Computed values

Compound & Symmetry & Functional & Energy offset ΔE to the next same-spin valence band [eV] \\
\hline
orthorhombic Ba$_2$MnPuS$_5$ & No. 36 & r2SCAN+rVV10 & 0.00 \\
trigonal Rb$_2$GdDyO$_4$ & No. 164 & r2SCAN & 0.00 \\
triclinic KCuPd$_2$F$_8$ & No. 2 & r2SCAN & 0.43 \\
CmBr2Cl & Pm & r2SCAN+rVV10 & 0.01 \\
trigonal CsNaTcI$_6$ & No. 149 & r2SCAN+rVV10 & 0.00 \\
hexagonal potassium trichloronickelate(II) & No. 194 & r2SCAN+U & 0.00 \\
rhombohedral Na$_3$Sc$_3$RhO$_8$ & No. 166 & r2SCAN & 0.00 \\
Li2BaPu2O7 & I4/mmm & r2SCAN & 0.05 \\
orthorhombic BaNiPaS$_3$ & No. 63 & r2SCAN & 0.00 \\
orthorhombic CuFeBr$_4$ & No. 20 & r2SCAN+U+rVV10 & 0.00 \\
monoclinic Sr$_2$VF$_6$ & No. 14 & r2SCAN+U & 0.00 \\
trigonal SrPdIrO$_6$ & No. 163 & r2SCAN & 0.15 \\
Sr2Pb2CuFeO6 & Pmc21 & r2SCAN+U & 0.59 \\
CoAt2 & I-42d & r2SCAN+rVV10 & 0.03 \\
BaMgVF6 & P-31c & r2SCAN+U & 0.00 \\
triclinic LiPuH$_2$Cl$_8$ & No. 2 & r2SCAN+rVV10 & 0.00 \\